Computed values

When the (112̄0) facet of ZnCo₃ (space group P6̄m2) (5.0 Å film) is calculated with r2SCAN+rVV10, the electronic density of states near the Fermi level (within about 0.2 eV) is 0.679 states/eV per atom and the largest atomic spin magnetic moment is 2.089 μ_B.

We ran r2SCAN+D3(BJ) on ZrSnSe2Te2 (space group P-3m1) (-1.5% biaxial strain in the (0001) plane) and found that its electronic density of states near the Fermi level (within about 0.2 eV) is 0.266 states/eV per atom, its strain energy Es is 4.527 meV atom⁻¹ and its direction-averaged in-plane stress σip (positive for tension) is -1.690 GPa.

We ran PBEsol on In₂Zr₆N (space group P4/mmm) (+0.5% uniaxial strain along [110]) and found that its electronic density of states near the Fermi level (within about 0.2 eV) is 1.002 states/eV per atom, its strain energy Es is 0.136 meV atom⁻¹ and its σ_uniaxial (tensile > 0) is 0.524 GPa.

We ran OFR2 on Zn₂RuTi₃ (space group P4/mmm) and found that its electronic density of states near the Fermi level (within about 0.2 eV) is 0.440 states/eV per atom.

When GaAu₂Sb (space group R3̄m) is calculated with MS-B86bl, the electronic density of states near the Fermi level (within about 0.2 eV) is 0.429 states/eV per atom and the mean Fermi speed is 11.42 10⁵ m/s.

When RuAg4Cu5 (space group P3m1) is calculated with MS-PBEl, the electronic density of states near the Fermi level (within about 0.2 eV) is 0.439 states/eV per atom, the spin polarization near the Fermi level is 7.09 % and the largest atomic spin magnetic moment is 0.687 μ_B.

When Sn₂HfTe₆ (space group P3̄m1) (+2% biaxial strain in the (0001) plane) is calculated with optB88-vdW, the electronic density of states near the Fermi level (within about 0.2 eV) is 0.487 states/eV per atom, the strain energy Es is 4.329 meV atom⁻¹ and the direction-averaged in-plane stress σip (positive for tension) is 0.901 GPa.

We ran HSE12s on NiCo₅NbTa (space group P4/mmm) and found that its electronic density of states near the Fermi level (within about 0.2 eV) is 0.359 states/eV per atom.

When PbBaAsCl (space group Pmm2) is calculated with BEEF-vdW, the electronic density of states near the Fermi level (within about 0.2 eV) is 0.216 states/eV per atom.

When Ti₂CuSb₃ (space group P4̄m2) is calculated with r2SCAN, the electronic density of states near the Fermi level (within about 0.2 eV) is 0.708 states/eV per atom, the Voigt–Reuss–Hill shear modulus is 54.88 GPa, the aggregate Young's modulus Y (VRH) is 139.2 GPa, the C11 is 164.4 GPa, the C12 is 78.96 GPa and the C13 is 61.53 GPa.

We ran HISS on Co₃WMo (space group Cc) and found that its electronic density of states near the Fermi level (within about 0.2 eV) is 0.611 states/eV per atom.

We ran r2SCAN+SOC on AlPt₂ZrCa (space group I4̄m2) and found that its electronic density of states near the Fermi level (within about 0.2 eV) is 0.700 states/eV per atom.

When the (112̄0) facet of Bi₂AgPt (space group P3̄m1) (8.9 Å film) is calculated with r2SCAN, the electronic density of states near the Fermi level (within about 0.2 eV) is 0.438 states/eV per atom.

We ran rev-vdW-DF2 on NiFeS (space group P3̄m1) and found that its electronic density of states near the Fermi level (within about 0.2 eV) is 0.808 states/eV per atom.

We ran PBEsol on Pt₆MgSi (space group P4/mmm) and found that its electronic density of states near the Fermi level (within about 0.2 eV) is 0.616 states/eV per atom, its Voigt–Reuss–Hill shear modulus is 89.19 GPa, its aggregate Young's modulus Y (VRH) is 237.8 GPa, its C11 is 311.9 GPa, its C12 is 204.1 GPa and its C13 is 191.5 GPa.

When CuCaF₆ (space group R3̄) (-0.8% biaxial strain in the (0001) plane) is calculated with HSE06 (remark: doubtful: the average over energy may be far from the value at the Fermi level itself, and can even change the other way), the electronic density of states near the Fermi level (within about 0.2 eV) is 0.603 states/eV per atom.